hybrid DFT (HSE06) gives cubic intermetallic V₆CoPd (space group Pm3̄, #200) a computed E_gap of 0.00 eV. hybrid DFT (HSE06) predicts that Zn_Te in tetragonal magnesium zinc telluride MgZnTe₂ (space group P4̄m2, #115) has a (2-/1-) defect level above the top of the valence band of 2.39 eV and a (2-/1-) defect level below the bottom of the conduction band of 0.16 eV.